SnSCNF (Pnma, No. 62), valence-band holes by r2SCAN+SOC => Seebeck coefficient (1e+18 cm⁻³ doping, 900 K) 743 uV/K, Seebeck coefficient (1e+19 cm⁻³ doping, 900 K) 545 uV/K, Seebeck coefficient (1e+20 cm⁻³ doping, 900 K) 348 uV/K, Seebeck coefficient (1e+21 cm⁻³ doping, 900 K) 158 uV/K
Pb2B2O5 (P1), electrons by r2SCAN+SOC => Seebeck coefficient (1e+18 cm⁻³ doping, 900 K) -683 uV/K, Seebeck coefficient (1e+19 cm⁻³ doping, 900 K) -485 uV/K, Seebeck coefficient (1e+20 cm⁻³ doping, 900 K) -288 uV/K, Seebeck coefficient (1e+21 cm⁻³ doping, 900 K) -100 uV/K
CsH2PO2 (Pnma, No. 62), conduction electrons by HSE06+SOC => Seebeck coefficient (1e+18 cm⁻³ doping, 900 K) -745 uV/K, Seebeck coefficient (1e+19 cm⁻³ doping, 900 K) -546 uV/K, Seebeck coefficient (1e+20 cm⁻³ doping, 900 K) -349 uV/K, Seebeck coefficient (1e+21 cm⁻³ doping, 900 K) -159 uV/K
ThNF (R-3m), electrons by r2SCAN+SOC => Seebeck coefficient (1e+18 cm⁻³ doping, 900 K) -748 uV/K, Seebeck coefficient (1e+19 cm⁻³ doping, 900 K) -550 uV/K, Seebeck coefficient (1e+20 cm⁻³ doping, 900 K) -352 uV/K, Seebeck coefficient (1e+21 cm⁻³ doping, 900 K) -158 uV/K
InBiBa4O8 (Cmmm, No. 65), conduction electrons by HSE06+SOC => Seebeck coefficient (1e+18 cm⁻³ doping, 900 K) -560 uV/K, Seebeck coefficient (1e+19 cm⁻³ doping, 900 K) -363 uV/K, Seebeck coefficient (1e+20 cm⁻³ doping, 900 K) -181 uV/K, Seebeck coefficient (1e+21 cm⁻³ doping, 900 K) -67 uV/K
HgCd3Te4 (I-42m), electrons by HSE06+SOC => Seebeck coefficient (1e+18 cm⁻³ doping, 900 K) -320 uV/K, Seebeck coefficient (1e+19 cm⁻³ doping, 900 K) -149 uV/K
Na5CuO2S (P4/mmm), electrons by r2SCAN+SOC => Seebeck coefficient (1e+18 cm⁻³ doping, 900 K) -631 uV/K, Seebeck coefficient (1e+19 cm⁻³ doping, 900 K) -434 uV/K, Seebeck coefficient (1e+20 cm⁻³ doping, 900 K) -251 uV/K, Seebeck coefficient (1e+21 cm⁻³ doping, 900 K) -126 uV/K
PbLa3VO8 (Cmcm), electrons by HSE06+SOC => Seebeck coefficient (1e+18 cm⁻³ doping, 900 K) -800 uV/K, Seebeck coefficient (1e+19 cm⁻³ doping, 900 K) -601 uV/K, Seebeck coefficient (1e+20 cm⁻³ doping, 900 K) -402 uV/K, Seebeck coefficient (1e+21 cm⁻³ doping, 900 K) -200 uV/K
Sn3O4 (P21/c, No. 14), conduction electrons by r2SCAN+SOC => Seebeck coefficient (1e+18 cm⁻³ doping, 900 K) -631 uV/K, Seebeck coefficient (1e+19 cm⁻³ doping, 900 K) -434 uV/K, Seebeck coefficient (1e+20 cm⁻³ doping, 900 K) -240 uV/K, Seebeck coefficient (1e+21 cm⁻³ doping, 900 K) -81 uV/K
α-WSnO4, valence-band holes by HSE06+SOC => Seebeck coefficient (1e+18 cm⁻³ doping, 900 K) 800 uV/K, Seebeck coefficient (1e+19 cm⁻³ doping, 900 K) 602 uV/K, Seebeck coefficient (1e+20 cm⁻³ doping, 900 K) 403 uV/K, Seebeck coefficient (1e+21 cm⁻³ doping, 900 K) 203 uV/K
Nb3S5 (P1, No. 1), conduction electrons by r2SCAN+SOC (remark: The undoped crystal's own electrons and holes change the coefficient by 10 μV/K or more up to 10²⁰ per cm³ at 300 K, up to 10²¹ at 600 K and up to 10²¹ at 900 K, and the second set's often at heavier doping and lower temperature too. Those values, of which some even have their sign reversed, hang on the overlap, and on giving electrons and holes the same relaxation time. r2SCAN can close a real gap. HSE06 gives these bands no gap) => Seebeck coefficient (1e+18 cm⁻³ doping, 900 K) 50 uV/K, Seebeck coefficient (1e+19 cm⁻³ doping, 900 K) 48 uV/K, Seebeck coefficient (1e+20 cm⁻³ doping, 900 K) 35 uV/K, Seebeck coefficient (1e+21 cm⁻³ doping, 900 K) -37 uV/K
TlPO3 (P21/c), electrons by HSE06+SOC => Seebeck coefficient (1e+18 cm⁻³ doping, 900 K) -620 uV/K, Seebeck coefficient (1e+19 cm⁻³ doping, 900 K) -422 uV/K, Seebeck coefficient (1e+20 cm⁻³ doping, 900 K) -227 uV/K, Seebeck coefficient (1e+21 cm⁻³ doping, 900 K) -69 uV/K
W2InAgO8 (P2/c, No. 13), valence-band holes by r2SCAN+SOC (remark: The holes are so heavy that they may hop rather than move in bands, which the calculation assumes) => Seebeck coefficient (1e+18 cm⁻³ doping, 900 K) 864 uV/K, Seebeck coefficient (1e+19 cm⁻³ doping, 900 K) 666 uV/K, Seebeck coefficient (1e+20 cm⁻³ doping, 900 K) 467 uV/K, Seebeck coefficient (1e+21 cm⁻³ doping, 900 K) 268 uV/K
BaSi2O2N2 (Pbcn, No. 60), conduction electrons by HSE06+SOC => Seebeck coefficient (1e+18 cm⁻³ doping, 900 K) -626 uV/K, Seebeck coefficient (1e+19 cm⁻³ doping, 900 K) -427 uV/K, Seebeck coefficient (1e+20 cm⁻³ doping, 900 K) -230 uV/K, Seebeck coefficient (1e+21 cm⁻³ doping, 900 K) -54 uV/K
AgPS (Pnma, No. 62), conduction electrons by r2SCAN+SOC (remark: The undoped crystal's own electrons and holes change the coefficient by 10 μV/K or more up to 10¹⁹ per cm³ at 600 K and up to 10²⁰ at 900 K, and the second set's often at heavier doping and lower temperature too. Those values hang on the gap, and on giving electrons and holes the same relaxation time. r2SCAN usually makes a gap too narrow. HSE06 gives these bands a gap of 0.89 eV) => Seebeck coefficient (1e+18 cm⁻³ doping, 900 K) -91 uV/K, Seebeck coefficient (1e+19 cm⁻³ doping, 900 K) -172 uV/K, Seebeck coefficient (1e+20 cm⁻³ doping, 900 K) -276 uV/K, Seebeck coefficient (1e+21 cm⁻³ doping, 900 K) -93 uV/K
BaLiP (P63/mmc, No. 194), conduction electrons by r2SCAN+SOC => Seebeck coefficient (1e+18 cm⁻³ doping, 900 K) -693 uV/K, Seebeck coefficient (1e+19 cm⁻³ doping, 900 K) -497 uV/K, Seebeck coefficient (1e+20 cm⁻³ doping, 900 K) -302 uV/K, Seebeck coefficient (1e+21 cm⁻³ doping, 900 K) -135 uV/K
BaCu2SnS4 (C2), holes by r2SCAN+SOC (remark: The undoped crystal's own electrons and holes change the coefficient by 10 μV/K or more up to 10¹⁸ per cm³ at 900 K, and the second set's often at heavier doping and lower temperature too. Those values hang on the gap, and on giving electrons and holes the same relaxation time. r2SCAN usually makes a gap too narrow. HSE06 gives these bands a gap of 2.13 eV) => Seebeck coefficient (1e+18 cm⁻³ doping, 900 K) 726 uV/K, Seebeck coefficient (1e+19 cm⁻³ doping, 900 K) 590 uV/K, Seebeck coefficient (1e+20 cm⁻³ doping, 900 K) 392 uV/K, Seebeck coefficient (1e+21 cm⁻³ doping, 900 K) 196 uV/K
YIrGe2 (Immm), holes by r2SCAN+SOC (remark: The undoped crystal's own electrons and holes change the coefficient by 10 μV/K or more up to 10²¹ per cm³ at 300 K, up to 10²¹ at 600 K and up to 10²¹ at 900 K, and the second set's often at heavier doping and lower temperature too. Those values, of which some even have their sign reversed, hang on the overlap, and on giving electrons and holes the same relaxation time. HSE06 gives these bands no gap) => Seebeck coefficient (1e+18 cm⁻³ doping, 900 K) -11 uV/K, Seebeck coefficient (1e+19 cm⁻³ doping, 900 K) -11 uV/K, Seebeck coefficient (1e+20 cm⁻³ doping, 900 K) -11 uV/K, Seebeck coefficient (1e+21 cm⁻³ doping, 900 K) -11 uV/K
C4H14O6P2Sn (P21/c, No. 14), valence-band holes by HSE06+SOC (remark: The holes are so heavy that they may hop rather than move in bands, which the calculation assumes) => Seebeck coefficient (1e+18 cm⁻³ doping, 900 K) 775 uV/K, Seebeck coefficient (1e+19 cm⁻³ doping, 900 K) 576 uV/K, Seebeck coefficient (1e+20 cm⁻³ doping, 900 K) 377 uV/K, Seebeck coefficient (1e+21 cm⁻³ doping, 900 K) 174 uV/K
SnHgAg2S4 (I-42m, No. 121), conduction electrons by r2SCAN+SOC (remark: The undoped crystal's own electrons and holes change the coefficient by 10 μV/K or more up to 10¹⁸ per cm³ at 600 K and up to 10¹⁹ at 900 K, and the second set's often at heavier doping and lower temperature too. Those values hang on the gap, and on giving electrons and holes the same relaxation time. r2SCAN usually makes a gap too narrow. HSE06 gives these bands a gap of 0.96 eV) => Seebeck coefficient (1e+18 cm⁻³ doping, 900 K) -131 uV/K, Seebeck coefficient (1e+19 cm⁻³ doping, 900 K) -149 uV/K, Seebeck coefficient (1e+20 cm⁻³ doping, 900 K) -75 uV/K
Bi2CaSe4 (R-3m, No. 166), valence-band holes by HSE06+SOC => Seebeck coefficient (1e+19 cm⁻³ doping, 900 K) 342 uV/K, Seebeck coefficient (1e+20 cm⁻³ doping, 900 K) 180 uV/K
BeZn3S4 (R3m, No. 160), conduction electrons by HSE06+SOC => Seebeck coefficient (1e+19 cm⁻³ doping, 900 K) -327 uV/K, Seebeck coefficient (1e+20 cm⁻³ doping, 900 K) -188 uV/K
MgAlO5P (P21/c, No. 14), valence-band holes by HSE06+SOC (remark: The holes are so heavy that they may hop rather than move in bands, which the calculation assumes) => Seebeck coefficient (1e+18 cm⁻³ doping, 900 K) 830 uV/K, Seebeck coefficient (1e+19 cm⁻³ doping, 900 K) 632 uV/K, Seebeck coefficient (1e+20 cm⁻³ doping, 900 K) 433 uV/K, Seebeck coefficient (1e+21 cm⁻³ doping, 900 K) 236 uV/K
Pt3Ca2O8 (R-3m, No. 166), conduction electrons by r2SCAN+SOC => Seebeck coefficient (1e+18 cm⁻³ doping, 900 K) -780 uV/K, Seebeck coefficient (1e+19 cm⁻³ doping, 900 K) -588 uV/K, Seebeck coefficient (1e+20 cm⁻³ doping, 900 K) -389 uV/K, Seebeck coefficient (1e+21 cm⁻³ doping, 900 K) -188 uV/K
AlBa2SbO6 (Fm-3m, No. 225), conduction electrons by HSE06+SOC => Seebeck coefficient (1e+18 cm⁻³ doping, 900 K) -473 uV/K, Seebeck coefficient (1e+19 cm⁻³ doping, 900 K) -278 uV/K, Seebeck coefficient (1e+20 cm⁻³ doping, 900 K) -111 uV/K
HfYSbO6 (P-31c, No. 163), conduction electrons by HSE06+SOC => Seebeck coefficient (1e+18 cm⁻³ doping, 900 K) -641 uV/K, Seebeck coefficient (1e+19 cm⁻³ doping, 900 K) -445 uV/K, Seebeck coefficient (1e+20 cm⁻³ doping, 900 K) -265 uV/K, Seebeck coefficient (1e+21 cm⁻³ doping, 900 K) -145 uV/K
PdBaAs2 (Cmcm, No. 63), conduction electrons by HSE06+SOC => Seebeck coefficient (1e+18 cm⁻³ doping, 900 K) -1 uV/K, Seebeck coefficient (1e+19 cm⁻³ doping, 900 K) -1 uV/K, Seebeck coefficient (1e+20 cm⁻³ doping, 900 K) -1 uV/K, Seebeck coefficient (1e+21 cm⁻³ doping, 900 K) -5 uV/K
B20 RuGe (P213), electrons by HSE06+SOC => Seebeck coefficient (1e+18 cm⁻³ doping, 900 K) 41 uV/K, Seebeck coefficient (1e+19 cm⁻³ doping, 900 K) 9 uV/K, Seebeck coefficient (1e+20 cm⁻³ doping, 900 K) -236 uV/K, Seebeck coefficient (1e+21 cm⁻³ doping, 900 K) -255 uV/K
Ca2Ba3Si2N6 (C2/c, No. 15), valence-band holes by HSE06+SOC => Seebeck coefficient (1e+18 cm⁻³ doping, 900 K) 733 uV/K, Seebeck coefficient (1e+19 cm⁻³ doping, 900 K) 535 uV/K, Seebeck coefficient (1e+20 cm⁻³ doping, 900 K) 338 uV/K, Seebeck coefficient (1e+21 cm⁻³ doping, 900 K) 152 uV/K
MgCsH3 (R-3m, No. 166), conduction electrons by HSE06+SOC => Seebeck coefficient (1e+18 cm⁻³ doping, 900 K) -512 uV/K, Seebeck coefficient (1e+19 cm⁻³ doping, 900 K) -316 uV/K, Seebeck coefficient (1e+20 cm⁻³ doping, 900 K) -138 uV/K
orthorhombic BaF2 (Pnma, No. 62), conduction electrons by HSE06+SOC => Seebeck coefficient (1e+18 cm⁻³ doping, 900 K) -635 uV/K, Seebeck coefficient (1e+19 cm⁻³ doping, 900 K) -437 uV/K, Seebeck coefficient (1e+20 cm⁻³ doping, 900 K) -245 uV/K, Seebeck coefficient (1e+21 cm⁻³ doping, 900 K) -85 uV/K
2H-MoSe2 (P63/mmc, No. 194), conduction electrons by HSE06+SOC => Seebeck coefficient (1e+18 cm⁻³ doping, 900 K) -772 uV/K, Seebeck coefficient (1e+19 cm⁻³ doping, 900 K) -575 uV/K, Seebeck coefficient (1e+20 cm⁻³ doping, 900 K) -377 uV/K, Seebeck coefficient (1e+21 cm⁻³ doping, 900 K) -186 uV/K